With r2SCAN, we obtain for a (010) slab of lead(II) zirconate (PbZrO$_3$) (Pbam) (outermost layer 2 O, subsurface O) an E$_{surf}$ of 1.1 J/m2.

With r2SCAN, we obtain for a (010)-oriented Cu$_2$HgSSe$_3$Si surface (Cm) (outermost layer Cu, subsurface Se) an E$_{surf}$ of 0.5 J/m2.

With SOGGA, we obtain for a (100)-oriented BrNZn$_2$ surface (Pna2$_1$) (film 9.3 angstroms in thickness) (remark: doubtful: it includes the strain energy of another functional's geometry) an E$_{surf}$ of 0.7 J/m2.

Calculations on a (010)-oriented OSi$_2$Sr$_6$ surface (P2$_1$/c) (outermost layer Sr, subsurface Sr and Si) with r2SCAN yield an E$_{surf}$ of 0.5 J/m2.

With r2SCAN+rVV10, we obtain for a (001) slab of copper(II) hexafluoroantimonate (CuSb$_2$F$_{12}$) (P-1) an E$_{surf}$ of 0.1 J/m2.

Calculations on a (010)-oriented As$_2$Ni$_5$O$_{12}$ surface (C2/m) with r2SCAN yield an E$_{surf}$ of 1.4 J/m2.

With r2SCAN, we obtain for the (101) surface of Tl2Fe3S4 (Ibam) (ending in S over S) an E$_{surf}$ of 0.6 J/m2.

With r2SCAN, we obtain for a (100)-oriented surface of monoclinic HgGeSiO5 (C2/c, no. 15) an E$_{surf}$ of 0.5 J/m2.

Calculations on a (110) slab of cesium hydrogen sulfide (CsSH) (I4/m) with r2SCAN yield an E$_{surf}$ of 0.2 J/m2.

Calculations on a (100)-oriented MoTa$_7$ surface (I4/mmm) (film 11.5 angstroms in thickness) with PBEsol yield an E$_{surf}$ of 2.7 J/m2.

Calculations on a (010)-oriented CaGeN surface (C2/m) with r2SCAN yield an E$_{surf}$ of 0.6 J/m2.

With r2SCAN+rVV10, we obtain for a (110)-oriented chalcopyrite silver aluminum ditelluride surface (outermost layer Te, subsurface AgAl) an E$_{surf}$ of 0.4 J/m2.

With r2SCAN, we obtain for a (001)-oriented CoGe$_2$Y surface (Cmcm) (outermost layer CoGe2Y, subsurface CoGe2Y) an E$_{surf}$ of 1.2 J/m2.

With r2SCAN+D4, we obtain for a (100)-oriented BiGeISe$_2$ surface (C2/m) an E$_{surf}$ of 0.2 J/m2.

With r2SCAN+rVV10, we obtain for a (110)-oriented HfMgNiZn surface (F-43m) (film 11.1 angstroms in thickness) an E$_{surf}$ of 1.8 J/m2.

Calculations on a (10-10)-oriented KRhTe$_2$ surface (P-3m1) (film 7.1 angstroms in thickness) with TM (remark: doubtful: it includes the strain energy of another functional's geometry) yield an E$_{surf}$ of 0.6 J/m2.

With r2SCAN, we obtain for a (118)-oriented BaBi$_2$Zn surface (I4/mmm) an E$_{surf}$ of 0.5 J/m2.

With r2SCAN, we obtain for a (10-1)-oriented GaO$_{12}$Ti$_3$Tl$_9$ surface (Pm) (remark: perhaps lowered by a distortion) an E$_{surf}$ of 0.2 J/m2.

With r2SCAN, we obtain for a (001)-oriented Al$_9$Ca$_4$Mn$_3$Y$_2$ surface (P-3m1) an E$_{surf}$ of 1.0 J/m2.

Calculations on a (110)-oriented Ag$_5$BiMg$_4$ surface (P4/mmm) (film 9.5 angstroms in thickness) with PBEsol yield an E$_{surf}$ of 0.8 J/m2.

Calculations on a (11-20) slab of niobium(III) nitride (NbN) (P-62m) with r2SCAN yield an E$_{surf}$ of 2.8 J/m2.

Calculations on a (111)-oriented AlO$_8$Sr$_4$Ta surface (Cmmm) (outermost layer half a plane of O, subsurface 2 Sr) with r2SCAN yield an E$_{surf}$ of 1.1 J/m2.

Calculations on a (112)-oriented N$_2$TaTi$_3$ surface (Cmcm) with r2SCAN yield an E$_{surf}$ of 2.7 J/m2.

With r2SCAN, we obtain for a (111)-oriented B$_3$Ca$_4$LiN$_6$ surface (Im-3m) (remark: perhaps lowered by a distortion) an E$_{surf}$ of 1.4 J/m2.

With r2SCAN+rVV10, we obtain for a (103)-oriented AlBiCl$_4$Te surface (I-4) an E$_{surf}$ of 0.2 J/m2.

Calculations on the (113) surface of Li2PdSi (P42/mmc) with r2SCAN yield an E$_{surf}$ of 0.9 J/m2.

With r2SCAN, we obtain for a (10-16)-oriented HfSSe surface (P-3m1) an E$_{surf}$ of 0.4 J/m2.

With SevenNet-l3i5 (machine-learned potential), we obtain for a (11-20)-oriented Al$_3$Co surface (P-3m1) (film 8.4 angstroms in thickness) an E$_{surf}$ of 1.3 J/m2.

Calculations on the (11-20) surface of LiLa3HfTiO9 (P3c1) with r2SCAN yield an E$_{surf}$ of 1.0 J/m2.

With PET-OMat-S (machine-learned potential), we obtain for the (001) surface of NiGaO3 (R-3) (8.8 Å film) an E$_{surf}$ of 0.8 J/m2.

Calculations on the (01-18) surface of ScSbSe3 (R3m) with r2SCAN+rVV10 yield an E$_{surf}$ of 0.5 J/m2.

Calculations on a (111) slab of nickel (Ni) (film 6.0 angstroms in thickness) with CHGNet 0.3.0 (machine-learned potential) yield an E$_{surf}$ of 1.8 J/m2. When Ni (Fm-3m) is measured, the mean surface energy is 1.86 J/m².